compound	method	shortest nearest-neighbor distance across the interface [Å]	interface dipole potential step ΔV [eV]
Pm-3m LuPd(110)/I-42d ZnGeP2(110)	r2SCAN+rVV10	2.59	-1.24
P-3m1 ZrTe2(0001)/P3121 Te(10-10)	r2SCAN+rVV10	3.52	0.17